Simulation summary

crystal; symmetry; expt.; method; result
TeSeO; P2_1/m, monoclinic; -; r²SCAN+rVV10; "gap slope with pressure -92.7 meV/GPa; calculated gap slope with log volume 2.04 eV; calculated least direct gap slope with log volume 2.25 eV; hydrostatic bulk modulus 22.0 GPa"
CaZrO3; R-3c; CaZrO3 (GdFeO3-type perovskite, Pnma): bulk modulus = 154 GPa (isothermal, from high-pressure compression); DFT (r2SCAN); "gap slope with pressure 3.8 meV/GPa; calculated gap slope with log volume -0.62 eV; calculated least direct gap slope with log volume -0.62 eV; hydrostatic bulk modulus 164 GPa"
Mg2MnO3; Immm, orthorhombic; -; r²SCAN+U; "gap slope with pressure 25.3 meV/GPa; calculated gap slope with log volume -4.13 eV; calculated least direct gap slope with log volume -4.52 eV; log moment slope with log volume 0.11; hydrostatic bulk modulus 164 GPa"
ordered Ba0.5Sr0.5Si2; Pnma, orthorhombic; -; DFT (r2SCAN); "gap slope with pressure -102 meV/GPa; calculated gap slope with log volume 2.97 eV; calculated least direct gap slope with log volume 1.75 eV; hydrostatic bulk modulus 29.0 GPa"